Calculated properties

## TiPtSi (space group P-62m)
r²SCAN results
shortest Pt–Si bond length: 2.39 Å
shortest Ti–Si bond length: 2.65 Å

## CaAl2O4-II, O-site vacancy (V_O), site 4e at 0.49 0.66 0.56, in the growth that favours it most
r²SCAN with HSE06 band edges results
remark: further charges may be stable
formation energy with the Fermi level at midgap: -0.43 eV

## TiCoB3 (space group Cmcm), (111) surface, no spin
r²SCAN results
workfunction: 4.6 eV

## two-layer pseudowollastonite (CaSiO3) (space group C2/c, monoclinic), O-site vacancy (V_O), site 8f at 0.23 0.4 0.39
DD-RSH-CAM results
remark: further charges may be stable
(+/0) thermodynamic transition level above the valence band edge: 4.76 eV
donor ionization energy (+/0): 4.16 eV